Crystal, Symmetry, Method, Remark, Magnetic moment [μB per formula unit]
Ni₅Co₂Sn, "I4/mmm, no. 139", SCAN+rVV10, "doubtful: the run may have ended in a false, metastable or unconverged electronic or spin state; another spin order may be lower", 6.12
Na₂ZrSi₂O₇, "P1̄, no. 2", DFT-HSE06, -, 0.00
Ba₂ZrRuO₆, "Fm3̄m, no. 225", WC, -, 2.00
GaBi₂Te, "P4/mmm, no. 123", r²SCAN+rVV10, -, 0.00
Y₂MgHfSb₂, "P4̄m2, no. 115", DFT-r2SCAN, -, 0.00
CuGa₂Si₂As₅, "C2, no. 5", DFT-r2SCAN, -, 0.00
Gd₂TeSe₂, "Immm, no. 71", r²SCAN+rVV10, -, 0.00
FePd₃Ni₂, "P2/m, no. 10", BLYP, another spin order may be lower, 5.32